Task: estimate the HSE result for Br5 Cl1 K1 Na2 Y1 (P1).
Answer: volume of the conventional unit cell 331.0 Å³ and number of formula units Z 1

Task: estimate the MACE-MPA-0 (machine-learned potential) result for O6 P1 Pb1 Sb1 (P312).
Answer: conventional cell volume (Z = 1) 120.4 Å³

Task: estimate the r2SCAN+rVV10 result for Cs8 Cu16 Pd1 Se32 V7 (P1).
Answer: unit cell volume 1649 Å³ and number of atoms in the cell 64

Task: estimate the OFR2 result for NbRhSn (F-43m).
Answer: unit-cell volume (Z = 4) 230.9 Å³ and volume per atom 19.24 Å³

Task: estimate the rVV10 result for Fe2Ni9Sn (P4/mmm).
Answer: volume of the unit cell (Z = 1) 143.4 Å³ and volume per atom 11.95 Å³

Q: What does GGA-PBE give for Ca1 N2 Zn2 (P-3m1)?
A: The volume of the unit cell (5 atoms) is 63.26 Å³.

Q: What does GGA-PBE give for carborundum (Pmm2)?
A: The volume of the conventional unit cell is 85.93 Å³, the number of atoms in the cell is 8 and the volume per atom is 10.74 Å³.

Q: What does GGA-PBEsol give for Ag2Zn8Ga (C2/m)?
A: The cell volume V is 327.9 Å³ and the number of formula units Z is 2.

Q: What does r2SCAN+D3(BJ)-ATM give for RbLiMoO4 (I-4)?
A: The volume of the conventional unit cell (14 atoms) is 253.3 Å³ and the volume per atom is 18.10 Å³.

Q: What does r²SCAN give for Y4Pt3 (R-3)?
A: The conventional cell volume (hexagonal axes, 42 atoms) is 981.1 Å³.

Q: What does PET-OMAD-S (machine-learned potential) give for Be1 Te7 Zn6 (R3)?
A: The cell volume V (hexagonal axes, Z = 3) is 1137 Å³.

Task: estimate the HSEsol result for La1 Pd1 Si1 (I4_1md).
Answer: unit cell volume (12 atoms) 260.9 Å³

Q: What does GGA-PBEsol give for Lu4 O1 (Pm-3m)?
A: The volume of the conventional unit cell (Z = 1) is 105.2 Å³.

Q: What does SevenNet-l3i5 (machine-learned potential) give for BiCrF6 (R-3)?
A: The unit-cell volume (hexagonal axes) is 395.3 Å³ and the number of formula units Z is 3.

Q: What does HSE give for Au3 Nb1 (Pmmn)?
A: The volume of the unit cell (Z = 2) is 137.9 Å³.

Q: What does r²SCAN give for B3 In1 O9 Sr3 (R-3)?
A: The cell volume (hexagonal axes) is 1183 Å³, the number of formula units Z is 6 and the volume per atom is 12.32 Å³.

Task: estimate the r2SCAN+rVV10 result for Co2 Ge3 Te3 (R-3).
Answer: volume of the conventional unit cell (hexagonal axes, Z = 6) 984.5 Å³

Q: What does r2SCAN+rVV10 give for Ag1 Al1 Se4 Zn2 (I-4)?
A: The volume of the unit cell is 373.3 Å³, the number of atoms in the cell is 16 and the volume per atom is 23.33 Å³.

Q: What does vdW-DF-cx give for Co1 La1 Zn6 (P4/mmm) (remark: not the ground state)?
A: The unit cell volume (8 atoms) is 135.2 Å³.

Q: What does HISS give for alpha-AuTi3?
A: The conventional cell volume (4 atoms) is 66.33 Å³ and the volume per atom is 16.58 Å³.

Q: What does HSEsol give for Ga3 Nb1 (I4/mmm)?
A: The cell volume V (8 atoms) is 122.3 Å³ and the volume per atom is 15.29 Å³.

Task: estimate the PET-MAD-S 1.6 (machine-learned potential) result for Ag2O3 (Fdd2).
Answer: unit cell volume (40 atoms) 494.9 Å³ and volume per atom 12.37 Å³

Task: estimate the RPBE result for NiAs-type manganese monotelluride.
Answer: conventional cell volume 99.03 Å³ and number of formula units Z 2

Task: estimate the r²SCAN result for B1 Fe2 Si1 Zr1 (Cmcm).
Answer: unit cell volume 257.6 Å³ and number of atoms in the cell 20

Task: estimate the r²SCAN result for ordered Ta2.5Nb0.5IrNi2 (I4/mmm).
Answer: cell volume (24 atoms) 353.0 Å³

Q: What does PET-OMat-S (machine-learned potential) give for Pt1 Rh1 V1 W1 (Pmmm)?
A: The cell volume V (Z = 1) is 58.31 Å³.

Q: What does r²SCAN give for Ag3Zn4F12 (Im-3)?
A: The unit cell volume is 488.7 Å³ and the number of atoms in the cell is 38.

Task: estimate the GGA-PBE result for FePt2Ni9 (Cmmm).
Answer: unit cell volume 284.7 Å³ and number of formula units Z 2

Task: estimate the GGA-PBEsol result for I4 K1 Li3 (Pm-3m).
Answer: unit cell volume 250.4 Å³ and number of formula units Z 1

Task: estimate the r²SCAN result for C4 Tb1 W4 (I4/m).
Answer: volume of the conventional unit cell 225.7 Å³, number of formula units Z 2 and volume per atom 12.54 Å³

Task: estimate the optB88-vdW result for ordered TaGe0.75Sn0.25 (Pm).
Answer: unit-cell volume (8 atoms) 155.6 Å³ and volume per atom 19.44 Å³

Q: What does SevenNet-0+D3(BJ) (machine-learned potential) give for S2 Sb2 Se1 (R-3m)?
A: The conventional cell volume (hexagonal axes, Z = 3) is 362.9 Å³ and the volume per atom is 24.19 Å³.